Task: estimate the r2SCAN meta-GGA result for PaHoO4 (R-3m, #166).
Answer: unit cell volume (hexagonal axes, 18 atoms) 231.3 Å³